First-principles data

Within DFT-PBEsol, a Ga substitutional on Ge in La10Ge3As3 [P-62m, no. 189] (substitution level 1/6) is found to have a D(E) averaged from about 0.4 eV below to about 0.4 eV above EF of 1.021 states/eV per atom.
NbAg2Au2 [Cm, no. 8] was studied in optB88-vdW, where its D(E) averaged from about 0.4 eV below to about 0.4 eV above EF equals 0.762 states/eV per atom.
Within SG4, RuCu3Al6 [P3m1, no. 156] is found to have a D(E) averaged from about 0.4 eV below to about 0.4 eV above EF of 0.222 states/eV per atom.
Within HSE03, neutral interstitial N in Ta3Ru [Pm-3n, no. 223] (supercell of 32 atoms) is found to have a D(E) averaged from about 0.4 eV below to about 0.4 eV above EF of 0.472 states/eV per atom.
Within rev-vdW-DF2, Hf2Zr2S7Te [Cm] is found to have a D(E) averaged from about 0.4 eV below to about 0.4 eV above EF of 0.176 states/eV per atom.
A Ca substitutional on vanadium in D022 vanadium trialuminide (substitution level 1/9) was studied in DFT-r2SCAN, where its D(E) averaged from about 0.4 eV below to about 0.4 eV above EF equals 0.284 states/eV per atom.
Ti2TaMoNb2C6 [C2, no. 5] (-1.5% biaxial strain in (001), no Poisson relaxation) was studied in DFT-PBEsol, where its D(E) averaged from about 0.4 eV below to about 0.4 eV above EF equals 0.330 states/eV per atom, its ΔE vs. the undeformed cell equals 11.45 meV per atom and its average of the two in-plane principal stresses (tension taken as positive) equals -12.09 GPa.
Within DFT-r2SCAN, a Ti substitutional on vanadium (14-fold site) in V2Ru3Fe3 [R3m, no. 160] (substitution level 1/8) (remark: doubtful) is found to have a D(E) averaged from about 0.4 eV below to about 0.4 eV above EF of 0.522 states/eV per atom, an electron spin polarization in an energy window around EF of 0.20 %, a net magnetic moment of the simulation cell (spin only) of 38.51 μB and a largest atomic spin magnetic moment of 3.200 μB.
Pd10AlGaAs2 [I4/mmm] was studied in DFT-PBEsol, where its D(E) averaged from about 0.4 eV below to about 0.4 eV above EF equals 0.185 states/eV per atom, its Voigt–Reuss–Hill shear modulus equals 72.94 GPa, its isotropic Young's modulus in the Voigt–Reuss–Hill (VRH) scheme equals 193.0 GPa, its C11 equals 295.3 GPa, its C12 equals 110.2 GPa and its C13 equals 140.6 GPa.
Within DFT-r2SCAN, Pt4AlGe3 [Pm, no. 6] is found to have a D(E) averaged from about 0.4 eV below to about 0.4 eV above EF of 0.226 states/eV per atom, a Voigt–Reuss–Hill shear modulus of 68.73 GPa, an isotropic Young's modulus in the Voigt–Reuss–Hill (VRH) scheme of 181.2 GPa, a highest Γ-point phonon frequency of the simulation cell of 355.0 cm-1, a Poisson's ratio (Voigt–Reuss–Hill average) of 0.318 and a polycrystalline longitudinal sound velocity of 4.418 km s⁻¹.
Within DFT-HSE06, PdNi4Cu4In3 [P3m1, no. 156] (under 9 GPa) is found to have a D(E) averaged from about 0.4 eV below to about 0.4 eV above EF of 0.325 states/eV per atom.
BaAl3Si [I4mm, no. 107] was studied in DFT (LDA), where its D(E) averaged from about 0.4 eV below to about 0.4 eV above EF equals 0.386 states/eV per atom.
Within DFT-r2SCAN, Nb3S4 [P63/m, no. 176] is found to have a D(E) averaged from about 0.4 eV below to about 0.4 eV above EF of 0.417 states/eV per atom.
Within MS2, NbS2 (niobium disulphide) [P42/mnm, no. 136] is found to have a D(E) averaged from about 0.4 eV below to about 0.4 eV above EF of 0.550 states/eV per atom.
LaOs4As12 [Im-3, no. 204] (uniaxially strained by -2.4% along [111]) was studied in optB88-vdW, where its D(E) averaged from about 0.4 eV below to about 0.4 eV above EF equals 0.566 states/eV per atom.
Within r2SCAN+rVV10, Ir substituting for Pt in NiAs-type PtSn [P63/mmc] (1 in 16) (remark: doubtful) is found to have a D(E) averaged from about 0.4 eV below to about 0.4 eV above EF of 0.317 states/eV per atom.
Within DFT-HSE06, ZrHfGaC [P3m1] (on the lattice of ZrNbGaC) is found to have a D(E) averaged from about 0.4 eV below to about 0.4 eV above EF of 0.261 states/eV per atom.
MoAu4 [C2/m, no. 12] (constrained to the CrAu4 lattice) was studied in DFT-PBEsol, where its D(E) averaged from about 0.4 eV below to about 0.4 eV above EF equals 0.837 states/eV per atom and its largest atomic spin magnetic moment equals 1.317 μB.
Within DFT-PBEsol, an Al substitutional on Zn in LaIrZn [P31m, no. 157] (substitution level 1/9) is found to have a D(E) averaged from about 0.4 eV below to about 0.4 eV above EF of 0.517 states/eV per atom.
The neutral Y vacancy in YTi2Rh2 [I4/mmm, no. 139] (supercell of 25 atoms) was studied in DFT-HSE06, where its D(E) averaged from about 0.4 eV below to about 0.4 eV above EF equals 0.675 states/eV per atom.
Within DFT-HSE06, Mo4C3 [R3m, no. 160] (remark: doubtful: the average over energy may be far from the value at the Fermi level itself, and can even change the other way) is found to have a D(E) averaged from about 0.4 eV below to about 0.4 eV above EF of 0.429 states/eV per atom.
CoPd2PtSe6 [R-3, no. 148] was studied in r2SCAN+rVV10, where its D(E) averaged from about 0.4 eV below to about 0.4 eV above EF equals 0.515 states/eV per atom and its enthalpy of mixing ΔH_mix from the R-3 end members CoPd3Se6 and CoPt3Se6 equals 29.13 meV per atom.
Within DFT-r2SCAN, a Bi substitutional on Sn (site 1 of 2) in Sn6AsTe3S2 [C2/m, no. 12] (substitution level 1/18) is found to have a D(E) averaged from about 0.4 eV below to about 0.4 eV above EF of 0.240 states/eV per atom.
Within DFT-r2SCAN, Ba2ZnCd3Al2Si2 [C2, no. 5] is found to have a D(E) averaged from about 0.4 eV below to about 0.4 eV above EF of 0.292 states/eV per atom and a highest Γ-point phonon frequency of the simulation cell of 339.0 cm-1.